Computed values

- Mg2HfO4 (Fd-3m): DFT (r2SCAN) vibrational free energy (50 K) 70 meV/atom, vibrational free energy (100 K) 69 meV/atom, vibrational free energy (200 K) 62 meV/atom, vibrational free energy (298 K) 48 meV/atom, vibrational free energy (600 K) -31 meV/atom, vibrational free energy (1000 K) -190 meV/atom
- KPd2F5 (No. 62): DFT (r2SCAN) vibrational free energy (50 K) 43 meV/atom, vibrational free energy (100 K) 39 meV/atom, vibrational free energy (200 K) 23 meV/atom, vibrational free energy (298 K) -4 meV/atom, vibrational free energy (600 K) -124 meV/atom, vibrational free energy (1000 K) -342 meV/atom
- VCoAs (Pnma): DFT (r2SCAN) vibrational free energy (50 K) 41 meV/atom, vibrational free energy (100 K) 40 meV/atom, vibrational free energy (200 K) 28 meV/atom, vibrational free energy (298 K) 6 meV/atom, vibrational free energy (600 K) -103 meV/atom, vibrational free energy (1000 K) -305 meV/atom
- PtIn6Ga2O8 (Fm-3m): DFT (r2SCAN) vibrational free energy (50 K) 52 meV/atom, vibrational free energy (100 K) 50 meV/atom, vibrational free energy (200 K) 38 meV/atom, vibrational free energy (298 K) 17 meV/atom, vibrational free energy (600 K) -86 meV/atom, vibrational free energy (1000 K) -280 meV/atom
- ZnGeO3 (No. 15): DFT (r2SCAN) vibrational free energy (50 K) 70 meV/atom, vibrational free energy (100 K) 68 meV/atom, vibrational free energy (200 K) 59 meV/atom, vibrational free energy (298 K) 43 meV/atom, vibrational free energy (600 K) -43 meV/atom, vibrational free energy (1000 K) -211 meV/atom
- Sc5Ti3N8 (No. 166): DFT (r2SCAN) vibrational free energy (50 K) 73 meV/atom, vibrational free energy (100 K) 73 meV/atom, vibrational free energy (200 K) 67 meV/atom, vibrational free energy (298 K) 56 meV/atom, vibrational free energy (600 K) -15 meV/atom, vibrational free energy (1000 K) -163 meV/atom
- FeSO3 (No. 148): r2SCAN+U vibrational free energy (50 K) 76 meV/atom, vibrational free energy (100 K) 75 meV/atom, vibrational free energy (200 K) 65 meV/atom, vibrational free energy (298 K) 49 meV/atom, vibrational free energy (600 K) -35 meV/atom, vibrational free energy (1000 K) -200 meV/atom
- BaGa2Te2Se2 (No. 66): r2SCAN+rVV10 vibrational free energy (50 K) 22 meV/atom, vibrational free energy (100 K) 15 meV/atom, vibrational free energy (200 K) -11 meV/atom, vibrational free energy (298 K) -50 meV/atom, vibrational free energy (600 K) -211 meV/atom, vibrational free energy (1000 K) -484 meV/atom